MoSn2O6 in P42/mnm
functional: DFT (PBEsol)
remark: doubtful
atomic volume: 12.0 A^3/atom

ordered Sc0.5Al0.5N in #6
functional: MGGAC
calculated largest spacing between adjacent energy levels near the Fermi level: 3.763 eV
calculated HOMO-LUMO gap: 3.763 eV

Sr3WO6 in #148, C on the O site, Wyckoff position 18f (0.03, 0.18, 0.41), at the chemical potential limit most favorable to the defect
functional: r2SCAN with HSE06 band edges
remark: further charges may be stable
charge-state +4 formation energy (E_F at the VB maximum): -4.11 eV
charge-state +3 formation energy (E_F at the VB maximum): -3.46 eV
charge-state +2 formation energy (E_F at the VB maximum): -1.60 eV
charge-state +1 formation energy (E_F at the VB maximum): 0.94 eV
charge-state 0 formation energy (E_F at the VB maximum): 4.27 eV
charge-state -1 formation energy (E_F at the VB maximum): 7.60 eV

Cu2GaAlS4 in #82
functional: Boltzmann equation in r2SCAN+rVV10
fraction of the phonon thermal conductivity carried by interband tunneling at 300 K (r2SCAN BTE): 1.28 %
lattice thermal conductivity anisotropy ratio κ_max/κ_min at 300 K (BTE, r2SCAN): 1.04
κ_lat along the lowest-conductivity axis (T = 300 K, BTE, r²SCAN): 8.86 W m⁻¹ K⁻¹
⟨Γ/ω⟩ (phonon BTE, r2SCAN, 300 K): 2.61 %
average κ_L at 300 K (BTE, r2SCAN): 9.11 W m⁻¹ K⁻¹

Sr2RuSbO6 in #14
functional: r2SCAN shifted to the HSE06 gap
calculated absorption threshold measured from the band-gap energy: 0.05 eV
photon energy at which the direct absorption coefficient reaches 10 μm⁻¹: 2.04 eV
optical absorption coefficient for vertical transitions at a wavelength of 589 nm: 22 per μm
photovoltaic efficiency limit of a 0.5 μm film from direct optical transitions: 21.6 %

FeCo0.5Si0.5 in #221, random solid solution
functional: r2SCAN meta-GGA
formation enthalpy: -0.12 eV/atom

Ca2Ir2InGa3 in Cm
functional: r2SCAN meta-GGA
n(Ga 4s) per atom summed over filled states: 1.3
occupied Ga 4s band center relative to the Fermi level: -6.48 eV
n(Ga 4p) per atom summed over filled states: 2.3
occupied Ga 4p band center relative to the Fermi level: -3.06 eV

BeAl2SiN4 in #121, 300 K
functional: r2SCAN meta-GGA
κ_L along a: 100 W m⁻¹ K⁻¹
b-direction phonon thermal conductivity k_ph: 100 W m⁻¹ K⁻¹
c-axis lattice thermal conductivity: 120 W m⁻¹ K⁻¹

Mg2AuGe in #59
functional: r2SCAN meta-GGA
color coordinate L*: 92
redness (a*): -1
b* value: 4
CIE 1976 a,b chroma: 4

SnPo in #216
functional: r2SCAN+rVV10+SOC
atomic volume: 47.6 A^3/atom

SrCo2Ga2B in #123
functional: r2SCAN with spin–orbit coupling
orbital magnetic moment of boron with spins along c: -0.003 μB
orbital moment per B atom (M ∥ a): 0.001 μB

Sc4BBr3Cl2 in #12
functional: r2SCAN meta-GGA
volume-normalized absorption cross section of a small nanosphere in water (400–700 nm): 14 μm²/μm³
volume-normalized absorption cross section of a small nanosphere in water (700–1350 nm): 8.1 μm²/μm³

C11H8BrN3O in P-1
functional: r2SCAN+rVV10
convex hull distance ΔE_hull: 291 meV atom⁻¹
atomization energy per atom: 5.14 eV/atom
density: 1.85 g cm⁻³

FeBe4Al in F-43m
functional: r2SCAN meta-GGA
reflectivity for light of wavelength 450 nm: 50 %
reflectivity for light of wavelength 550 nm: 50 %
reflectivity for light of wavelength 633 nm: 51 %
reflectivity for light of wavelength 650 nm: 51 %

Sr6P3F in #36
functional: r2SCAN+rVV10
V_zz(F): -0.46 ×10²¹ V/m²
EFG asymmetry parameter η at the F site: 0.24

Pt3In2Sb in #63
functional: r2SCAN meta-GGA
interband imaginary permittivity ε″ at 0.5 eV: 92
interband imaginary permittivity ε″ at 0.75 eV: 40
interband imaginary permittivity ε″ at 1 eV: 30
interband imaginary permittivity ε″ at 1.25 eV: 24
interband imaginary permittivity ε″ at 1.5 eV: 16
interband imaginary permittivity ε″ at 2 eV: 12

ordered Sn0.125Si0.875 in #115, (001) in-plane biaxial strain of +2.4%
functional: HSE06 hybrid DFT
calculated band-gap energy: 0.69 eV

KInS in P21/m
functional: DFT (PBEsol)
minimum optical phonon frequency ω_min at the Γ point (imaginary modes negative): 52.83 cm⁻¹

Ni8RuPt2 in #2
functional: r2SCAN meta-GGA
V_zz(Ru): -2.44 ×10²¹ V/m²
EFG asymmetry parameter η at the Ru site: 0.75
size of the Ru NMR quadrupolar coupling C_Q: 27.2 MHz
highest Ru NQR frequency: 7.49 MHz

BaCoGe in P4/nmm
functional: r2SCAN with spin–orbit coupling
Co orbital magnetic moment (spin quantization axis along [1 −1 0]): 0.082 μB
Co orbital magnetic moment (spin quantization axis along [110]): 0.072 μB

LaYIr2Ga4 in #38
functional: r2SCAN meta-GGA
La 5d contribution to N(E_F) in states per eV per La atom: 0.90
La 4f contribution to N(E_F) in states per eV per La atom: 0.074
Y 4d contribution to N(E_F) in states per eV per Y atom: 0.87
Ir 5d contribution to N(E_F) in states per eV per Ir atom: 0.45
Ga 4s contribution to N(E_F) in states per eV per Ga atom: 0.052
Ga 4p contribution to N(E_F) in states per eV per Ga atom: 0.46

NbRuPd in #63
functional: r2SCAN meta-GGA
bulk modulus B_0: 230 GPa

Mg2Y3Al in #164
functional: mBEEF
calculated band-gap energy: 0.00 eV

CsNaSnF6 in #149
functional: r2SCAN meta-GGA
mean Bader basin volume V_Bader of Cs: 37.9 Å³
mean Bader basin volume V_Bader of Na: 8.4 Å³
mean Bader basin volume V_Bader of Sn: 9.4 Å³
mean Bader basin volume V_Bader of F: 18.0 Å³

Ag2GeSiTe4 in #42
functional: DFT (PBEsol)
atomic volume: 29.4 A^3/atom

SrB2Cl8 in #15
functional: HSE06 hybrid DFT
calculated band-gap energy: 7.00 eV

NiGe5As4 in #82
functional: HSE06 hybrid DFT
density: 5.46 g cm⁻³
formation energy ΔE_cp relative to the most competing phases: 71 meV atom⁻¹

TiMnGa2 in #123
functional: r2SCAN meta-GGA
largest site-resolved magnetic moment: 3.55 μB
saturation magnetic polarisation J_s: 0.59 T
modulus of the electron spin polarization P(E_F): 15 %
FM stabilisation energy against the most favourable competing order: 46 meV per magnetic atom

BaIn2Te4 in #66, 300 K
functional: r2SCAN+rVV10
median phonon MFP for thermal transport: 30 nm
median group velocity of heat-carrying phonons: 1.4 km s⁻¹
median lifetime of heat-carrying phonons: 20 ps

γ-InSe in R3m, In and Se on each other's sites, charge: 0
functional: r2SCAN+rVV10
remark: ends as another defect, in which an exchanged atom lies far from the site that it was given
defect formation energy E_form of a closely spaced antisite pair: 4.59 eV

GdNi in #63
functional: r2SCAN meta-GGA
V_zz(Gd): 3.08 ×10²¹ V/m²
EFG asymmetry parameter η at the Gd site: 0.76
size of the Gd NMR quadrupolar coupling C_Q: 94.6 MHz
highest Gd NQR frequency: 51.7 MHz
V_zz(Ni): 2.77 ×10²¹ V/m²
EFG asymmetry parameter η at the Ni site: 0.84

GaVMo3S8 in #160
functional: r2SCAN meta-GGA
size of the V NMR quadrupolar coupling C_Q: 0.330 MHz
highest V NQR frequency: 0.071 MHz
V_zz(Mo): -4.46 ×10²¹ V/m²
EFG asymmetry parameter η at the Mo site: 0.26
size of the Mo NMR quadrupolar coupling C_Q: 2.37 MHz
highest Mo NQR frequency: 0.703 MHz